Computed values

| Formula | Space group | Method | Result |
|---|---|---|---|
| cubic VMo | Pm-3m, #221 | MS-PBEl | cell volume V (2 atoms) 28.67 Å³; volume per atom 14.34 Å³ |
| Sr2HfNbO6 | P21/c | r2SCAN | cell volume V 267.6 Å³; number of atoms in the cell 20 |
| Th2MoTc2CoSi4 | Ibam | r2SCAN | cell volume V (40 atoms) 698.0 Å³ |
| TiOs2Sn | Fm-3m | PBEsol | cell volume V (16 atoms) 245.7 Å³ |
| triclinic Li₃Mn₂O₅ | P-1, #2 | r²SCAN+U | cell volume V 173.2 Å³; number of atoms in the cell 20 |
| monoclinic ScO₂ (scandium dioxide) | C2/m, #12 | vdW-DF2 | cell volume V (12 atoms) 135.3 Å³ |
| triclinic YIF₈ | P-1, #2 | r²SCAN+rVV10 | cell volume V (Z = 4) 569.6 Å³ |
| monoclinic In₂Al₂N₃Sb | Pm, #6 | r²SCAN-L | cell volume V 133.8 Å³; number of formula units Z 1 |
| ψ-Au₃In₂ | - | PBE | cell volume V (Z = 1) 110.1 Å³ |
| cubic Pt₇Au | Fm-3m, #225 | PBEsol | cell volume V 488.1 Å³; number of formula units Z 4 |
| TiC2 | C2/c | r2SCAN | cell volume V 120.0 Å³; number of atoms in the cell 12 |
| tetragonal BaTiO3 | P4mm | r2SCAN | cell volume V 64.87 Å³; number of atoms in the cell 5 |
| orthorhombic Bi₄Te₃S₃ | Pmn2₁, #31 | rVV10 | cell volume V 650.7 Å³; number of formula units Z 2 |
| tetragonal Tc₂Fe₄Ga₂C | P4/mmm, #123 | r2SCAN | cell volume V (Z = 1) 112.0 Å³ |
| tetragonal MnZnO₂ | P-4m2, #115 | r2SCAN | cell volume V 50.17 Å³; number of atoms in the cell 4 |
| tetragonal SnSi | I-4m2, #119 | PBE | cell volume V 87.52 Å³; number of formula units Z 2 |
| tetragonal Nb₂CrC₃ | I4/mmm, #139 | r2SCAN | cell volume V (Z = 2) 128.9 Å³ |
| monoclinic Sc₂YAlSi₄O₁₄ | C2, #5 | MS2 | cell volume V 500.7 Å³; number of formula units Z 2 |
| rhombohedral Rb₂AuI | R-3m, #166 | GAM | cell volume V (hexagonal axes) 597.2 Å³; number of formula units Z 3 |
| monoclinic Sc₄VC₄ | C2/m, #12 | r2SCAN | cell volume V 475.6 Å³; number of formula units Z 4; volume per atom 13.21 Å³ |
| rhombohedral GaAlN₂ | R3m, #160 | PBE | cell volume V (hexagonal axes) 135.3 Å³; number of formula units Z 3; volume per atom 11.27 Å³ |
| rhombohedral Ta₅Mo₂ | R-3m, #166 | PET-OMat-S (machine-learned potential) | cell volume V (hexagonal axes) 366.4 Å³; number of formula units Z 3 |
| monoclinic K₂Mo₅O₁₅ | C2/m, #12 | r²SCAN+rVV10 | cell volume V (88 atoms) 1208 Å³ |
| tetragonal LaPdSi₃ | I4mm, #107 | PBE | cell volume V 185.4 Å³; number of atoms in the cell 10; volume per atom 18.54 Å³ |